First-principles data

When MnNi (R-3m, rhombohedral) is calculated with DFT-LDA (remark: doubtful), the unit cell volume (hexagonal axes, Z = 3) is 60.05 Å³.
When Ga6InNi8Hf (Pm-3m, cubic) is calculated with r2SCAN+rVV10, the unit cell volume is 203.8 Å³ and the number of formula units Z is 1.
When HfZr3O8 (P-4m2) is calculated with MACE-MPA-0 (machine-learned potential), the unit cell volume (12 atoms) is 139.8 Å³.
When barium monoxide (P6_3/mmc, hexagonal) is calculated with DFT (r2SCAN), the unit cell volume (Z = 2) is 99.49 Å³.
We ran SevenNet-0 (machine-learned potential) on copper germanium telluride (Cm, monoclinic) and found that its unit cell volume is 330.5 Å³, its number of atoms in the cell is 12 and its volume per atom is 27.54 Å³.
We ran r2SCAN+rVV10 on In2Te5(I) (Cc) and found that its unit cell volume is 982.8 Å³ and its number of formula units Z is 4.
When BaGeAs2O8 (C2/m, monoclinic) is calculated with DFT (r2SCAN), the unit cell volume is 335.9 Å³, the number of atoms in the cell is 24 and the volume per atom is 14.00 Å³.
We ran PET-MAD-S 1.6 (machine-learned potential) on ordered Hf2Sb0.75As0.25 (Amm2, orthorhombic) and found that its unit cell volume is 507.2 Å³, its number of atoms in the cell is 24 and its volume per atom is 21.13 Å³.
We ran DFT (PBEsol) on Sn5S6 (C2/m, monoclinic) and found that its unit cell volume (Z = 2) is 526.9 Å³.
We ran DFT-LDA on Hg3Cd3S2Te4 (P3m1, trigonal) and found that its unit cell volume (Z = 1) is 353.0 Å³.
We ran PET-OMat-S+D3(BJ) (machine-learned potential) on Mg3S2Se (P-4m2, tetragonal) and found that its unit cell volume (12 atoms) is 280.8 Å³ and its volume per atom is 23.40 Å³.
We ran r2SCAN+rVV10 on FeBa2O2F2 (I4/mmm, tetragonal) and found that its unit cell volume is 237.3 Å³, its number of atoms in the cell is 14 and its volume per atom is 16.95 Å³.
When Ti2MnO4 (Fd-3m, cubic) is calculated with DFT (r2SCAN), the unit cell volume is 628.8 Å³ and the number of atoms in the cell is 56.
We ran DFT (PBEsol) on Al4FeHf3 (P4/mmm, tetragonal) and found that its unit cell volume (8 atoms) is 131.7 Å³.
We ran MACE-MPA-0 (machine-learned potential) on InSc2N3 (I4/mmm, tetragonal) and found that its unit cell volume (Z = 2) is 144.3 Å³.
We ran r2SCAN+rVV10 on CuAg2CeCl8 (P-1, triclinic) and found that its unit cell volume (12 atoms) is 288.4 Å³ and its volume per atom is 24.03 Å³.